With r²SCAN with HSE06 band edges, we obtain for Mg on Al's site in SrGaAlS4 (space group P4/nbm) (remark: further charges may be stable) a luminescence band width at 300 K for capture of an electron by the defect with charge 0 of 0.47 eV.
With r²SCAN with HSE06 band edges, we obtain for N on O's site in NiAs-type BaO (space group P63/mmc) an emission FWHM at 300 K for hole capture in charge state -1 of 0.46 eV.
Calculations on Y on Ba's site in Ba3(PO4)2 (space group R-3m) (site 3a at 0 0 0) with r²SCAN with HSE06 band edges yield an emission FWHM at 300 K for hole capture in charge state -3 of 0.91 eV.
Calculations on an oxygen interstitial (O_i) in orthorhombic perovskite praseodymium indate with r²SCAN with HSE06 band edges yield an emission FWHM at 300 K for hole capture in charge state -2 of 0.62 eV.
With r²SCAN with HSE06 band edges, we obtain for a carbon-for-nitrogen substitution (C_N) in Hf2ON2 (space group #139) a luminescence band width at 300 K for capture of an electron by the defect with charge 0 of 0.46 eV.
With r²SCAN+rVV10 with HSE06 band edges, we obtain for a selenium monovacancy (V_Se) in Ba2AsSe3Br (space group #62) (8d: 0.21, 0.0, 0.42) (remark: further charges may be stable) a luminescence band width at 300 K for capture of an electron by the defect with charge +1 of 0.39 eV.
With r²SCAN+rVV10 with HSE06 band edges, we obtain for Ba on K's site in K3NbSe4 (space group Pnma) (site 8d at 0.06 0.55 0.29) (remark: further charges may be stable) an emission FWHM at 300 K for hole capture in charge state 0 of 0.35 eV.
Calculations on an aluminum-for-tin substitution (Al_Sn) in 4H-stannic sulfide with r²SCAN+rVV10 with HSE06 band edges yield a luminescence band width at 300 K for capture of an electron by the defect with charge 0 of 0.45 eV.
Calculations on an indium-for-zinc substitution (In_Zn) in ZnAu2F8 (space group #14) with r²SCAN with HSE06 band edges (remark: further charges may be stable) yield an emission FWHM at 300 K for hole capture in charge state 0 of 0.64 eV.
With r²SCAN+rVV10 with HSE06 band edges, we obtain for Ca vacancy in SrCa2Te3 (space group Immm) a luminescence band width at 300 K for capture of an electron by the defect with charge -1 of 0.31 eV.
With r²SCAN+rVV10 with HSE06 band edges, we obtain for a silicon monovacancy (V_Si) in Ge2SiAs3 (space group #12) (remark: further charges may be stable) an emission FWHM at 300 K for hole capture in charge state -1 of 0.24 eV.
With r²SCAN+rVV10 with HSE06 band edges, we obtain for a sulfur interstitial (S_i) in BiPS4 (bismuth tetrathiophosphate) (space group #73) a luminescence band width at 300 K for capture of an electron by the defect with charge +1 of 0.37 eV.
With r²SCAN with HSE06 band edges, we obtain for antisite arsenic on the magnesium sublattice (As_Mg) in Mg2AsN3 (space group #36) (remark: further charges may be stable) a luminescence band width at 300 K for capture of an electron by the defect with charge +3 of 0.68 eV.
Calculations on an yttrium monovacancy (V_Y) in orthorhombic Y2TiO5 (4c lattice site at (0.14, 0.25, 0.56) in reduced coordinates) with r²SCAN with HSE06 band edges yield a luminescence band width at 300 K for capture of an electron by the defect with charge -2 of 0.65 eV.
With r²SCAN with HSE06 band edges, we obtain for a titanium interstitial (Ti_i) in TiSi2O6 (space group #15) (remark: further charges may be stable) an emission FWHM at 300 K for hole capture in charge state +2 of 0.58 eV.
With r²SCAN with HSE06 band edges, we obtain for a lithium-for-zinc substitution (Li_Zn) in BaZnF4 (barium zinc fluoride) (space group #36) (remark: further charges may be stable) a luminescence band width at 300 K for capture of an electron by the defect with charge 0 of 0.83 eV.